## C₁₁H₈Cl₂N₂OS in P1̄, triclinic
r2SCAN+rVV10 results
electrons per atom (filled shells, C 2p): 2.6
band centre from the valence band top (filled shells, C 2p): -5.07 eV
electrons per atom (filled shells, H 1s): 0.6
band centre from the valence band top (filled shells, H 1s): -6.14 eV
electrons per atom (filled shells, O 2p): 4.6
band centre from the valence band top (filled shells, O 2p): -3.41 eV

## NiGa in P6/mmm, hexagonal
DFT (r2SCAN) results
electrons per atom (filled shells, Ni 3d): 8.8
band centre from the Fermi level (filled shells, Ni 3d): -2.23 eV
electrons per atom (filled shells, Ga 4s): 1.3
band centre from the Fermi level (filled shells, Ga 4s): -6.60 eV
electrons per atom (filled shells, Ga 4p): 2.2
band centre from the Fermi level (filled shells, Ga 4p): -3.76 eV

## Y₄RhPd₃ in Pmm2, orthorhombic
DFT (r2SCAN) results
electrons per atom (filled shells, Y 4d): 1.9
band centre from the Fermi level (filled shells, Y 4d): -2.26 eV
electrons per atom (filled shells, Rh 4d): 8.5
band centre from the Fermi level (filled shells, Rh 4d): -2.21 eV
electrons per atom (filled shells, Pd 4d): 9.3
band centre from the Fermi level (filled shells, Pd 4d): -3.45 eV

## Sr₃Sb₄S₉ in Pna2₁, orthorhombic
r2SCAN+rVV10 results
electrons per atom (filled shells, Sb 5s): 1.8
band centre from the valence band top (filled shells, Sb 5s): -8.26 eV
electrons per atom (filled shells, Sb 5p): 2.4
electrons per atom (filled shells, S 3p): 4.9
band centre from the valence band top (filled shells, S 3p): -2.38 eV

## SrPbU₂O₈ in R3̄m, rhombohedral
DFT (r2SCAN) results
electrons per atom (filled shells, U 5f): 2.5
band centre from the valence band top (filled shells, U 5f): -1.86 eV
electrons per atom (filled shells, O 2p): 4.6
band centre from the valence band top (filled shells, O 2p): -2.31 eV

## La₃Ir₂Si₄ in C2/m, monoclinic
DFT (r2SCAN) results
electrons per atom (filled shells, Si 3p): 2.7
band centre from the Fermi level (filled shells, Si 3p): -3.22 eV

## Yb₅Ru₁₉P₁₂ in P6̄2m, hexagonal
DFT (r2SCAN) results
electrons per atom (filled shells, Yb 5d): 2.0
electrons per atom (filled shells, Yb 4f): 13.5
band centre from the Fermi level (filled shells, Yb 4f): -0.77 eV
electrons per atom (filled shells, Ru 4d): 7.4
band centre from the Fermi level (filled shells, Ru 4d): -2.64 eV
electrons per atom (filled shells, P 3p): 3.3

## In₆SnTe₁₀ in C2, monoclinic
r2SCAN+rVV10 results
electrons per atom (filled shells, Te 5s): 1.8
band centre from the valence band top (filled shells, Te 5s): -10.82 eV
electrons per atom (filled shells, Te 5p): 4.3
band centre from the valence band top (filled shells, Te 5p): -2.34 eV

## La₅Pd₂Au₂ in Cmce, orthorhombic
DFT (r2SCAN) results
electrons per atom (filled shells, Au 5d): 9.5
band centre from the Fermi level (filled shells, Au 5d): -5.07 eV

## C19H12Cl2N2O4 in P-1
r2SCAN+rVV10 results
electrons per atom (filled shells, N 2p): 2.6
band centre from the valence band top (filled shells, N 2p): -5.77 eV
electrons per atom (filled shells, Cl 3p): 5.1
band centre from the valence band top (filled shells, Cl 3p): -3.35 eV

## Ra₂GdSbO₆ in Fm3̄m, cubic
DFT (r2SCAN) results
electrons per atom (filled shells, Gd 5d): 1.4
band centre from the valence band top (filled shells, Gd 5d): -2.47 eV
electrons per atom (filled shells, Gd 4f): 7.1
band centre from the valence band top (filled shells, Gd 4f): -2.00 eV
electrons per atom (filled shells, Sb 5s): 0.7
band centre from the valence band top (filled shells, Sb 5s): -7.14 eV

## La₄NiRh₂ in Fdd2, orthorhombic
DFT (r2SCAN) results
electrons per atom (filled shells, La 5d): 2.1
band centre from the Fermi level (filled shells, La 5d): -2.06 eV
electrons per atom (filled shells, La 4f): 0.2
band centre from the Fermi level (filled shells, La 4f): -2.05 eV
electrons per atom (filled shells, Ni 3d): 8.9
band centre from the Fermi level (filled shells, Ni 3d): -1.98 eV